DFT results

Al2SiTe [I-42d] was studied in HSE06 hybrid DFT, where its elastic stiffness constant C$_{44}$ equals 41.20 GPa, its VRH Poisson's ratio equals 0.262, its v$_{L}$ (polycrystal) equals 5.569 km/s, its transverse wave speed c$_{T}$ in a polycrystalline solid equals 3.161 km/s and its elastic Debye temperature θ$_{D}$ equals 351.8 K.
Within r²SCAN+U, Ba7BiTi20O36 [P1] (remark: the magnetic order is undecided) is found to have a total magnetic moment per atom of 0.0 μB per atom.